Q: What does rev-vdW-DF2 give for Zr3I2Br4 in Cm?
A: The total magnetic moment is 0.00 μB per formula unit.